Compound, Symmetry, Functional, Result
Ag6TaVSe8, P-4m2, r²SCAN+rVV10, "electrons per atom (filled shells, Se 4p) 4.6; band centre from the valence band top (filled shells, Se 4p) -3.04 eV"
EuNpN3, Imma, r²SCAN, "electrons per atom (filled shells, Eu 5d) 1.2; band centre from the Fermi level (filled shells, Eu 5d) -2.56 eV; electrons per atom (filled shells, Eu 4f) 6.5; band centre from the Fermi level (filled shells, Eu 4f) -0.56 eV; electrons per atom (filled shells, Np 6d) 1.9; band centre from the Fermi level (filled shells, Np 6d) -3.38 eV"